{"formula": "MnCuAsS", "sg": "Cmcm, no. 63", "xc": "r2SCAN", "unit cell volume (16 atoms) [Å³]": 297.1}
{"formula": "AgPd4Sn", "sg": "F-43m", "xc": "r2SCAN", "cell volume V (24 atoms) [Å³]": 413.8, "volume per atom [Å³]": 17.24}
{"formula": "AlB2-type HfB2", "sg": "P6/mmm", "xc": "PET-OMat-S (machine-learned potential)", "unit cell volume [Å³]": 29.86, "number of atoms in the cell": 3, "volume per atom [Å³]": 9.953}
{"formula": "Lu4CuIn3", "sg": "P4/mmm", "xc": "PET-OMat-S (machine-learned potential)", "unit cell volume [Å³]": 190.0, "number of formula units Z": 1}